Simulation summary

With DFT-r2SCAN, we obtain for LaIrPdGa2 in P4/nmm a unit cell volume of 192.7 Å³, a number of atoms in the cell of 10 and a volume per atom of 19.27 Å³.